Calculated properties

compound, space group, functional, result
Hg2SnF6, P-1, rev-vdW-DF2, total spin moment per formula unit 0.00 μB
Sc3AsSe6, C2, r²SCAN+rVV10, total magnetic moment per formula unit 0.00 μB